compound & symmetry & system & method & remark & result \\
\hline
Al$_{4}$O$_{7}$Sr & C2/c, No. 15 & - & DFT-r2SCAN & - & specific heat capacity at constant volume c$_{V}$ (T = 298 K) 0.651 kJ/(kg K) \\
AgSbS & Pnma & electrons & r2SCAN+SOC & The undoped crystal's own electrons and holes change the coefficient by 10 μV/K or more up to 10¹⁸ per cm³ at 300 K, up to 10¹⁹ at 600 K and up to 10²⁰ at 900 K, and the second set's often at heavier doping and lower temperature too. Those values hang on the gap, and on giving electrons and holes the same relaxation time. r2SCAN usually makes a gap too narrow & Seebeck coefficient α for a doping density of 1e+18/cm³ at 900 K -72 μV/K; Seebeck coefficient α for a doping density of 1e+19/cm³ at 900 K -128 μV/K; Seebeck coefficient α for a doping density of 1e+20/cm³ at 900 K -220 μV/K; Seebeck coefficient α for a doping density of 1e+21/cm³ at 900 K -72 μV/K \\
HgS$_{6}$Te$_{2}$Zn$_{7}$ & P3m1, No. 156 & (0001) biaxial strain, ε$_{∥}$ = +3%, ε$_{⊥}$ = 0 & TPSSh & - & calculated smallest direct gap 0.827 eV \\
La2Au4AgSn3 & P-4m2 & - & DFT-PBEsol & - & ΔH$_{f}$ -0.6 eV atom⁻¹ \\
CoIrRh$_{2}$ & Pmmm, No. 47 & - & DFT-r2SCAN & - & Drude plasma energy ħΩ_p 4.95 eV; rms band velocity at the Fermi level 3.29 ×10⁵ m/s; ρλ 7.47 ×10⁻¹⁶ Ω m²; smallest principal plasma frequency 4.03 eV; ħω_p (max) 6.34 eV; product of bulk resistivity and mean free path (ρ$_{0λ}$) along the optimal axis 5.06 ×10⁻¹⁶ Ω m² \\
In$_{2}$Y$_{2}$Zn & Amm2, No. 38 & - & DFT-r2SCAN & - & occupation n_5p per In atom 2.5; occupied In 5p band center relative to the Fermi level -2.26 eV \\
orthorhombic ScAlN$_{2}$(010) [wurtzite (10-10)] covered by hexagonal boron nitride (0001) & - & - & r2SCAN+rVV10 & - & interfacial work of separation 0.668 J/m²; shortest nearest-neighbour distance across the interface 1.62 Å; interface dipole potential 0.288 eV \\
(010)-oriented double perovskite La$_{2}$MgO$_{6}$Zr surface & - & thickness t = 11.5 Å & DFT-PBEsol & - & calculated smallest direct gap 3.603 eV \\
AlAu$_{3}$O$_{6}$ & C2/m, No. 12 & +1% axial strain in the [010] direction & DFT-HSE06 & - & calculated smallest direct gap 2.683 eV; E$_{strain}$ 0.915 meV per atom; tension-positive uniaxial stress 2.518 GPa \\
K6PuO6 & R-3 & - & r2SCAN+U & - & occupation n_3p per K atom 5.9; band center ε_3p − E$_{VBM}$ of occupied K states -13.52 eV; occupation n_6d per Pu atom 1.6; band center ε_6d − E$_{VBM}$ of occupied Pu states -3.00 eV; occupation n_5f per Pu atom 4.7; band center ε_5f − E$_{VBM}$ of occupied Pu states -1.95 eV \\
CdGaLiTe$_{3}$ & C222$_{1}$, No. 20 & light: lamp, lifetime: 1, gap: HSE06, bands: semilocal & a photovoltaic cell's simulation (drift-diffusion, with HSE06's gap and AMSET on r2SCAN's bands) & - & light-to-electricity conversion efficiency under the lamp 26.1 %; open-circuit voltage (V$_{OC}$) under the lamp 0.94 V; I$_{sc}$ per watt of incident lamp light 348 mA/W; FF (lamp illumination) 79 % \\
Ga$_{5}$Ti$_{6}$W & C2/m, No. 12 & - & DFT-r2SCAN & - & reflectivity at 450 nm 50 %; reflectivity at 550 nm 53 %; reflectivity at 633 nm 56 %; reflectivity at 650 nm 56 % \\
Ga$_{2}$Pt$_{2}$Y & P4/nmm, No. 129 & - & DFT-r2SCAN & - & occupation n_4p per Ga atom 2.3; occupied Ga 4p band center relative to the Fermi level -3.61 eV \\
Rb$_{2}$S$_{3}$Tl$_{2}$ & C2/m, No. 12 & - & r2SCAN+rVV10 & - & E above hull 92 meV per atom; atomisation energy per atom 2.99 eV atom⁻¹; theoretical density 4.69 g/cm3; heat of formation with spin-orbit effects included -0.741 eV atom⁻¹ \\
B$_{2}$Ru$_{3}$Tb & P6/mmm, No. 191 & - & DFT-r2SCAN & - & shear modulus μ 112 GPa; modulus of elasticity 289 GPa; transverse contraction ratio 0.30; theoretical density 10.2 g/cm3; inverse volume compressibility 237 GPa; A^U 0.10 \\
Ag$_{3}$Ba$_{6}$Mg & P2$_{1}$/m, No. 11 & - & DFT-r2SCAN & - & E above hull 61 meV per atom; atomisation energy per atom 2.37 eV atom⁻¹; theoretical density 4.30 g/cm3 \\